Simulation summary

Si5GeP8 (R-3m) by r2SCAN => cell volume V (hexagonal axes) 730.6 Å³, number of formula units Z 3
InAl2Ga2Sb5 (Imm2) by LDA => unit cell volume 578.8 Å³, number of formula units Z 2
CrFeNi2P2 (P-62m) by PBE => unit cell volume (18 atoms) 203.2 Å³
Ti3W (Immm) by AM05 => cell volume V 129.3 Å³, number of atoms in the cell 8, volume per atom 16.16 Å³
Ga (R-3m) by vdW-DF3-opt2 => cell volume V (hexagonal axes) 797.8 Å³, number of atoms in the cell 36
Ba4Sn3O10 (I4/mmm) by PBEsol => unit cell volume (Z = 2) 507.4 Å³, volume per atom 14.92 Å³
Nb4S (P4/nmm) by r2SCAN+D4 => cell volume (Z = 2) 175.2 Å³
InGa4Sb5 (Imm2) by r2SCAN => volume of the conventional unit cell 600.6 Å³, number of atoms in the cell 20